formula, symmetry, system, theory, remark, result
SrMg3Br8, R-3m, -, HSE, -, theoretical band gap 5.1 eV
1T-titanium diselenide, "P-3m1, #164", "+3.6% uniaxial strain along [11-20], other dimensions held", rVV10, -, min. optical phonon freq. at Γ (imag. as negative) 102.9 cm-1
zirconium chromium silicide ZrCrSi, "I4/mmm, #139", -, r²SCAN, -, density of states at the Fermi level 0.44 per eV per atom
lithium yttrium neptunium telluride Li4Y3NpTe8, "R-3m, #166", -, r2SCAN+rVV10 shifted to the HSE06 gap, -, "theoretical offset of the absorption onset above the band gap 0.33 eV; absorption threshold for vertical transitions at α = 10 μm⁻¹ 2.48 eV; linear absorption coefficient (direct transitions, 589 nm) 6.5 per μm; η_max of an ideal 0.5 μm thick solar cell (direct transitions only) 25.7 %"
L21 TaCo2Ga, -, "(110) surface, 6.2 Å film", GGA-PBEsol, doubtful, largest single-site spin moment (m_max) 0.000 μB
Sr2AlMoO6, I4/mmm, -, r2SCAN+U, -, theoretical minimum direct band gap 0.83 eV
beta-molybdenum disilicide, "P6222, #180", -, r²SCAN, -, min. optical phonon freq. at Γ (imag. as negative) 199.4 cm-1
CaAgTaS4, Cmcm, at 300 K, r2SCAN+rVV10, -, phonon thermal conductivity 0.95 W/(m·K); κ_lat without phonon-isotope scattering 0.95 W/(m·K); κL at 100 nm grain size 0.85 W/(m·K); lattice thermal diffusivity (D_lat) 0.63 mm²/s; isochoric heat capacity Cv 1.52 MJ/(m³ K); heat-capacity-weighted anharmonic phonon linewidth as a percentage of frequency 6.4
ordered Ba0.5Ca0.5F, "R-3m, #166", -, r²SCAN, -, min. optical phonon freq. at Γ (imag. as negative) 108.8 cm-1
Hf3TiSe8, R-3m, -, r2SCAN+D3(BJ), -, theoretical minimum vertical band gap 0.319 eV
indium tin antimonide InSnSb, "P3m1, #156", on the lattice of AuSnSb, HSEsol, doubtful, mean Fermi speed 10.80 10⁵ m/s
Ba2GaTaO6, Fm-3m, electrons, r2SCAN+SOC, -, Seebeck coefficient at 300 K and a carrier concentration of 1e+18 cm⁻³ -648 μV K⁻¹; Seebeck coefficient at 300 K and a carrier concentration of 1e+19 cm⁻³ -451 μV K⁻¹; Seebeck coefficient at 300 K and a carrier concentration of 1e+20 cm⁻³ -262 μV K⁻¹; Seebeck coefficient at 300 K and a carrier concentration of 1e+21 cm⁻³ -120 μV K⁻¹
BaSrCaMg intermetallic, "P4mm, #99", 1 + 1 superlattice, MACE-MPA-0 (machine-learned potential), -, average volume per atom 45 A^3/atom
CsTh2(PO4)3, "C2/c, #15", "(110) surface, O (out of PO) termination above 2 O, Cs, P (out of PO) and O, from the bulk band edges", r²SCAN, -, surface electron affinity χ 2.4 eV
defect chalcopyrite zinc gallium telluride, -, -, HSE06+SOC, -, ratio of a-axis electrical conductivity to relaxation time at 900 K without doping 0.00046 ×10¹⁸ per Ω m s; intrinsic c-axis conductivity normalised by the relaxation time τ at 900 K 0.00044 ×10¹⁸ per Ω m s
yttrium iridium boride Y3Ir5B2, "P4/mbm, #127", -, r²SCAN, -, per-atom electron population of the occupied Y(4d) states 2.1; band center ε_4d − EF of occupied Y states -2.80 eV; per-atom electron population of the occupied Ir(5d) states 7.9; band center ε_5d − EF of occupied Ir states -3.11 eV; per-atom electron population of the occupied B(2p) states 2.5; band center ε_2p − EF of occupied B states -4.88 eV